We ran r²SCAN+rVV10 on Tl2CdCl4 (space group Pbam) and found that its splitting of the top two valence bands is 0.00 eV.

When ordered Sc₀.₂₅In₀.₂₅Al₀.₅N (space group R3m, No. 160) is calculated with PBEsol, the minimum optical phonon frequency ω_min at the Γ point (imaginary modes negative) is 122.5 cm^-1, the average high-frequency dielectric constant is 7.520, the orientationally averaged refractive index in the long-wavelength limit is 2.742 and the optical birefringence (extraordinary minus ordinary) is -0.007.

We ran r²SCAN+U on Ba₂PuO₂(AsO₄)₂ (space group C2/m, No. 12) and found that its on-site magnetic moment m_Pu is 1.64 μ_B.

When nitrogen at the oxygen position (NO) in Nb₂O₅ glass is calculated with HSE06 (remark: this method missed its lab check; a learned potential made the glass), the std. dev. over sites, vertical level vs. VBM, 0 → +1 is 0.26 eV, the std. dev. over sites, vertical level vs. VBM, 0 → -1 is 0.22 eV and the std. dev. over sites, vertical level vs. VBM, -1 → 0 is 0.09 eV.

We ran r2SCAN on Mg₆Pt (space group Cmcm, No. 63) and found that its electron occupation of the 5d subshell per platinum atom is 9.5 and its occupied Pt 5d band center relative to the Fermi level is -3.46 eV.

We ran r2SCAN on Fe₅Co₆Ga (space group Immm, No. 71) and found that its G-modulus is 117 GPa, its Young's modulus is 295 GPa, its Poisson's ratio is 0.26, its density is 8.47 g/cm^3, its bulk modulus B is 203 GPa and its universal anisotropy index A^U is 0.50.

When K3Tb2SbTe6 (space group C2/m) is calculated with r²SCAN+rVV10 (remark: 4f levels left out), the calculated smallest direct gap is 2.21 eV, the calculated band gap in the presence of spin-orbit coupling is 1.94 eV and the calculated smallest same-k valence-to-conduction gap with SOC is 2.02 eV.

We ran r²SCAN+U on MnCrWO₆ (space group P-1, No. 2) and found that its electron occupation of the 3d subshell per manganese atom is 4.9, its manganese 3d band centre (filled states only, valence band top at zero) is -3.78 eV, its electron occupation of the 3d subshell per chromium atom is 4.1, its chromium 3d band centre (filled states only, valence band top at zero) is -2.35 eV, its electron occupation of the 5d subshell per tungsten atom is 3.0 and its tungsten 5d band centre (filled states only, valence band top at zero) is -5.26 eV.

We ran r2SCAN on BaPdTeO₆ (space group P312, No. 149) (temperature: 300 K) and found that its ω at 50% κ_ph accumulation is 72 cm^-1 and its ω at 90% κ_ph accumulation is 250 cm^-1.

When Sc₆InGa₅ (space group Immm, No. 71) is calculated with r2SCAN, the Sc-3d N(E_F) per eV per Sc atom is 0.64, the In-5s N(E_F) per eV per In atom is 0.038, the In-5p N(E_F) per eV per In atom is 0.12, the Ga-4s N(E_F) per eV per Ga atom is 0.044 and the Ga-4p N(E_F) per eV per Ga atom is 0.14.

When Li₆Gd(BO₃)₃ (space group P2₁/c, No. 14) is calculated with r2SCAN, the phonon cutoff frequency is 1424 cm^-1, the maximum longitudinal phonon frequency at the Gamma point is 1424 cm^-1, the arithmetic mean of the phonon frequencies is 500 cm^-1, the θ_D (from mean phonon frequency) is 960 K, the maximum phonon gap width Δω_max is 229 cm^-1 and the ZPE is 93.0 meV/atom.

When C2/c BiVO4(010) on C2221 Y3TaO7(010) is calculated with r²SCAN+rVV10, the work of separation per unit area is 1.23 J/m^2, the shortest interatomic distance across the interface is 2.05 Å and the dipole potential step across the interface is 0.100 eV.

We ran r2SCAN on NaCaNb₂O₆ (space group Pmn2₁, No. 31) and found that its mean atomic volume is 12.0 Å^3/atom.

We ran r2SCAN on Ti₆MnAl₂ (space group P-62m, No. 189) and found that its average Bader volume of Ti is 13.3 Å³, its average Bader volume of Mn is 21.6 Å³ and its average Bader volume of Al is 23.5 Å³.

We ran HSE06 on ScIrGa5 (space group P4/mmm) and found that its compression modulus is 107 GPa.

We ran r2SCAN on ordered La₃Ga₀.₅Al₀.₅ (space group I4/mmm, No. 139) and found that its density of states at the Fermi level is 0.94 per eV per atom.

We ran r2SCAN on TiRhPd (space group P6₃/mmc, No. 194) and found that its principal EFG component V_zz at the Ti site is 2.89 ×10²¹ V/m², its EFG asymmetry parameter η at the Ti site is 0.00, its unsigned quadrupole coupling constant (QCC) of Ti is 17.3 MHz, its Ti NQR frequency ν_NQR (highest line) is 3.70 MHz, its principal EFG component V_zz at the Rh site is 7.39 ×10²¹ V/m² and its EFG asymmetry parameter η at the Rh site is 0.00.

When YAuSe₂ (space group Pmn2₁, No. 31) is calculated with r²SCAN+rVV10, the average Y Bader charge is 2.00 e, the average Au Bader charge is -0.12 e and the average Se Bader charge is -0.94 e.

We ran r²SCAN+rVV10 on CsRbW₃Tc₃Sb₃Se₃ (space group P2₁/m, No. 11) and found that its calculated band gap is 0.00 eV.

When the 119Sn Mössbauer spectrum of NaCeSn2Cl8 (space group P-1) is calculated with r2SCAN, the δ(Sn) relative to CaSnO₃ or SnO₂ is 4.12 mm/s, the Sn Mössbauer ΔE_Q is 0.90 mm/s, the principal EFG component V_zz at the Sn site is -10.8 ×10²¹ V/m² and the EFG asymmetry parameter η at the Sn site is 0.16.

We ran r²SCAN+rVV10 on the I4/mmm KrF₂(211)/I4/mmm XeF₂(110) interface and found that its work of separation per unit area is 0.13 J/m^2, its shortest interatomic distance across the interface is 2.92 Å and its dipole potential step across the interface is -0.04 eV.

We ran r2SCAN on skutterudite CoP₃ and found that its nearest-neighbour bond length d(Co–P) is 2.22 Å.

When SnSi2 (space group P3m1) is calculated with GFN1-xTB (tight binding), the mean atomic volume is 25.4 Å^3/atom.

When Cr₃FeIr₁₂ (space group P4/mmm, No. 123) is calculated with r2SCAN, the density of states at the Fermi level is 0.81 per eV per atom.